Calculated properties

Within rev-vdW-DF2, CSiSn₂ [No. 5] is found to have an atomic volume of 20.6 Å³ per atom.

Within r²SCAN, C₃Ta₃W₂Zr [No. 156] is found to have an atomic volume of 13.8 Å³ per atom.

SiO₂(110) (I-42d) on top of λ-LaBO₃(101) was studied in r2SCAN+rVV10 with HSE06 band edges, where its band offset VBM(SiO₂) − VBM(LaBO₃) equals -0.53 eV and its band offset CBM(SiO₂) − CBM(LaBO₃) equals 0.57 eV.

Within r²SCAN, Zr3Pt3ZnAl2 [Amm2] is found to have an interband contribution to ε2 at 0.5 eV of 25, an interband contribution to ε2 at 0.75 eV of 30, an interband contribution to ε2 at 1 eV of 26, an interband contribution to ε2 at 1.25 eV of 22, an interband contribution to ε2 at 1.5 eV of 24 and an interband contribution to ε2 at 2 eV of 31.

Within r2SCAN+rVV10, CsInTe₃U [No. 11] is found to have a Vzz(Cs) of -4.48 ×10²¹ V/m², a Cs-site field-gradient asymmetry parameter of 0.82, an unsigned quadrupole coupling constant (QCC) of Cs of 0.372 MHz, a Cs NQR frequency ν_NQR (highest line) of 0.074 MHz, a Vzz(In) of 4.55 ×10²¹ V/m² and an In-site field-gradient asymmetry parameter of 1.

Within r2SCAN+rVV10, trigonal La₂O₃(0001) with a cubic Ir(110) overlayer (remark: this method failed a lab check: work of separation) is found to have an ideal work of separation (W_sep) of 1.76 J m⁻².

Within r²SCAN, C₂MgSnTi₄ [No. 187] is found to have an elastic constant C11 of 268 GPa, an elastic constant C12 of 77.9 GPa, an elastic constant C13 of 44.4 GPa and an elastic constant C33 of 227 GPa.

Within r²SCAN, Ca₂MgO₆Rh [No. 14] is found to have a Bader volume averaged over Ca sites of 11.3 Å^3, a Bader volume averaged over Mg sites of 4.4 Å^3, a Bader volume averaged over Rh sites of 9.4 Å^3 and a Bader volume averaged over O sites of 12.9 Å^3.

IrMn₅ [No. 12] was studied in r²SCAN, where its DOS at EF equals 0.60 per eV per atom.

Ca₂RhSi [No. 11] was studied in r²SCAN, where its E_f equals -0.58 eV/atom.

Within r²SCAN, Na₅O₅Pu [No. 12] is found to have a net spin moment of 0.00 Bohr magnetons per atom.

Within HSE, Fe₂O₁₈Se₆Sr₃ [No. 167] is found to have a calculated minimum direct energy gap of 3.50 eV.

C₂H₇NO₃S [No. 14] was studied in r2SCAN+rVV10, where its elastic constant C11 equals 40.2 GPa, its elastic constant C12 equals 18.6 GPa, its elastic constant C13 equals 19.0 GPa, its elastic constant C22 equals 57.0 GPa, its elastic constant C23 equals 19.4 GPa and its elastic constant C33 equals 21.0 GPa.

Se₂SnTi [No. 166] was studied in r²SCAN, where its worst-axis resistivity scaling figure of merit ρ0 × λ equals 63.6 ×10⁻¹⁶ Ω m².

Within r2SCAN+rVV10, cubic BP(110) with a bcc V(110) overlayer (remark: this method failed a lab check: work of separation) is found to have an ideal work of separation (W_sep) of 4.05 J m⁻².

Within r²SCAN, CrFeRu₂ [No. 123] is found to have a 3d-projected electron count per Cr site in the occupied bands of 4.9, an occupied Cr 3d band centre relative to EF of -2.23 eV, a 3d-projected electron count per Fe site in the occupied bands of 6.6, an occupied Fe 3d band centre relative to EF of -3.05 eV, a 4d-projected electron count per Ru site in the occupied bands of 7.3 and an occupied Ru 4d band centre relative to EF of -2.86 eV.

When ZnO (P63mc) is measured, the band gap is 3.4 eV (0 K). zinc monoxide [No. 156] was studied in HSE, where its calculated lowest direct band-gap energy E_dir equals 2.421 eV.

Ga₃IrLa [No. 107] was studied in r²SCAN, where its wavenumber of the lowest-lying optical phonon at the Brillouin zone centre (negative if imaginary) equals 62.02 cm⁻¹.

Within r2SCAN+rVV10 with HSE06 band edges, ferroelectric orthorhombic HfO₂(100) on top of tetragonal SrO₂(001) is found to have a band offset VBM(HfO₂) − VBM(SrO₂) of -1.52 eV and a band offset CBM(HfO₂) − CBM(SrO₂) of -0.18 eV.

Br₄F₄SnSr₃ [No. 99] was studied in r²SCAN, where its E_hull equals 28 meV per atom, its cohesive energy equals 4.39 eV/atom, its crystal density equals 4.90 g/cc and its formation energy with SOC equals -2.930 eV/atom.

Within r²SCAN, LiCa₂C₃H [No. 127] is found to have an elastic constant C11 of 125 GPa, an elastic constant C12 of 57.0 GPa, an elastic constant C13 of 41.4 GPa, an elastic constant C33 of 194 GPa, an elastic constant C44 of 27.3 GPa and an elastic constant C66 of 92.1 GPa.

Interstitial H in TbBi3Se6 [P21/m] was studied in r2SCAN+rVV10, against HSE06's band edges (remark: 4f levels left out), where its donor transition level below the conduction band minimum equals 0.53 eV, its acceptor level above the VBM equals 0.87 eV and its ionisation energy of the defect's deepest level with respect to the closer band edge equals 0.53 eV.

Within rev-vdW-DF2, YZnPS [R-3m] is found to have a directionally averaged hole effective mass (harmonic mean) of 0.565 m0, a Hill-averaged shear modulus GH of 25.33 GPa, a VRH Young's modulus of 64.54 GPa, an elastic modulus C11 of 123.1 GPa and an elastic modulus C12 of 42.52 GPa.

Within r2SCAN and r2SCAN+rVV10, LiUO₂(PO₄)·4H₂O [No. 85] is found to have a static εr of 6.1.